Simulation summary

formula & symmetry & method & result \\
\hline
KLiAgVTe4 & I-4, No. 82 & r²SCANh & cell volume V (Z = 2) 528.1 Å³ \\
thallium gallium diselenide & I4/mcm, No. 140 & r²SCANh & cell volume V (16 atoms) 425.8 Å³ \\
Sr-åkermanite (strontium magnesium disilicate) & P-42_1m, No. 113 & r²SCAN & cell volume V (Z = 2) 331.4 Å³; volume per atom 13.81 Å³ \\
InGaAsP & Pmc2_1, No. 26 & PBE+D3 & cell volume V 197.5 Å³; number of atoms in the cell 8 \\
HfSnS4 & Cmmm, No. 65 & rSCAN & cell volume V (12 atoms) 272.7 Å³; volume per atom 22.73 Å³ \\
NaPaOS2 & Cmcm, No. 63 & r²SCAN & cell volume V (Z = 4) 399.4 Å³ \\
AgCuAl2 & Imm2, No. 44 & PW91 & cell volume V (8 atoms) 123.4 Å³; volume per atom 15.42 Å³ \\
K2CeO3 & C2/m, No. 12 & r²SCAN & cell volume V (24 atoms) 420.7 Å³ \\
cotunnite-type lead(II) bromide & - & r²SCAN+rVV10 & cell volume V (Z = 4) 362.3 Å³; volume per atom 30.19 Å³ \\
Ca3Sn2N2 & P2_1/m, No. 11 & HSE06 & cell volume V 301.1 Å³; number of atoms in the cell 14 \\
wurtzite cadmium sulphide & - & PBE+D3 & cell volume V 100.3 Å³; number of formula units Z 2 \\
LiNi3Sn2 & Pnnm, No. 58 & r²SCAN & cell volume V (12 atoms) 169.8 Å³; volume per atom 14.15 Å³ \\
CaZn3O4 & R-3m & PET-OMat-S (machine-learned potential) & cell volume V (hexagonal axes, Z = 3) 266.0 Å³ \\
SnPt2Se6 & C2/m, No. 12 & rVV10 & cell volume V 438.4 Å³; number of formula units Z 2 \\
Sc2AsSe & R-3m, No. 166 & r²SCAN & cell volume V (hexagonal axes) 246.1 Å³; number of formula units Z 3 \\
Sn4MgSe2Te3 & R3m & r²SCAN & cell volume V (hexagonal axes) 886.8 Å³; number of formula units Z 3 \\
Ti2Co5Al3 & R-3m, No. 166 & r²SCAN & cell volume V (hexagonal axes, Z = 3) 363.6 Å³; volume per atom 12.12 Å³ \\
V5Tl & Cmmm & PBEsol & cell volume V (Z = 2) 172.0 Å³; volume per atom 14.33 Å³ \\
CoInSn & F-43m, No. 216 & PBEsol & cell volume V 227.0 Å³; number of formula units Z 4; volume per atom 18.92 Å³ \\
Cu2MgSiSeSTe2 & Cm, No. 8 & rVV10+U & cell volume V 399.8 Å³; number of atoms in the cell 16 \\
zinc-blende gallium arsenide & F-43m, No. 216 & PBE+D3(BJ) & cell volume V (8 atoms) 183.4 Å³; volume per atom 22.92 Å³ \\
clinobarylite (BaBe2Si2O7) & - & r²SCAN & cell volume V 267.8 Å³; number of atoms in the cell 24; volume per atom 11.16 Å³ \\
pyrite-type nickel disulfide & - & revPBE & cell volume V 184.4 Å³; number of formula units Z 4 \\
KAgF2 & R-3m, No. 166 & r²SCAN & cell volume V (hexagonal axes, Z = 3) 198.7 Å³ \\